DFT results

| Formula | Space group | Functional | Remark | Result |
|---|---|---|---|---|
| monoclinic Cd2 Hg1 S4 Zn1 | Cm, #8 | HSE06 | - | conventional cell volume 386.4 Å³; number of formula units Z 2 |
| cubic Hf1 N4 Nb3 | Pm-3m, #221 | WC | - | unit cell volume (Z = 1) 86.68 Å³; volume per atom 10.84 Å³ |
| CuSnO2 | P4mm | LDA | doubtful: it relaxed to a cell whose proportions differ from the given one's by over 8% | volume of the conventional unit cell (Z = 1) 54.64 Å³ |
| tetragonal Au3 Mo1 Zn2 | P4/mmm, #123 | PBEsol | - | cell volume V 92.87 Å³; number of formula units Z 1 |
| tetragonal Cd1 Hg2 S1 Te2 | I-4m2, #119 | Stillinger-Weber (force field) | - | unit cell volume (Z = 2) 368.0 Å³ |
| Al5P4As | Imm2 | r2SCAN | - | unit cell volume 418.6 Å³; number of formula units Z 2; volume per atom 20.93 Å³ |
| Sn | Fm-3m | r2SCAN | - | volume of the unit cell (4 atoms) 109.3 Å³ |
| cubic Al1 Au1 Zr1 | F-43m, #216 | MS2 | - | unit cell volume 246.2 Å³; number of atoms in the cell 12 |
| hexagonal perovskite CsMgCl3 | - | r2SCAN | - | unit cell volume 283.5 Å³; number of formula units Z 2; volume per atom 28.35 Å³ |
| orthorhombic Al1 H2 Rb1 | Pnma, #62 | r2SCAN | - | cell volume V 341.0 Å³; number of atoms in the cell 16 |
| tetragonal In1 Sb1 Sn2 | I-42d, #122 | r²SCAN+rVV10 | - | volume of the unit cell (Z = 4) 563.5 Å³ |
| rhombohedral C28 Cu1 Ti32 | R32, #155 | r2SCAN | - | unit cell volume (hexagonal axes, Z = 3) 1987 Å³; volume per atom 10.86 Å³ |